First-principles data

When ZrV3O6 [R-3, no. 148] is calculated with DFT-HSE06 (remark: doubtful: the run may have ended in a false, metastable or unconverged electronic or spin state), the computed band-gap energy is 2.35 eV.
Measurements on unstrained Ta2O5 (phase not stated) find a band gap of 3.9 eV. When B-Ta2O5 [C2/c, no. 15] (-0.5% biaxial strain in the (001) plane) is calculated with HISS, the computed band-gap energy is 5.54 eV.